Calculated properties

compound; symmetry; system; theory; largest eigenvalue of κ_lat (r2SCAN, phonon BTE, T = 300 K) [W/m-K]; κ_L (avg., isotopically pure, 300 K, r2SCAN-BTE) [W/m-K]; 4-phonon to total scattering rate ratio for heat-carrying modes (phonon BTE, r2SCAN, 300 K) [%]; phonon MFP at 50% of cumulative κ_L at 300 K from the Boltzmann transport equation with r2SCAN [nm]; a-axis lattice thermal conductivity at 300 K (r2SCAN, phonon BTE) [W/m-K]; b-axis lattice thermal conductivity at 300 K from the Boltzmann transport equation with r2SCAN [W/m-K]
trigonal Si8BC8P; P3m1; temperature: 300, grain: 20; r2SCAN+rVV10; 398.38; 427.15; 1.3; 485.1; 398.38; 398.38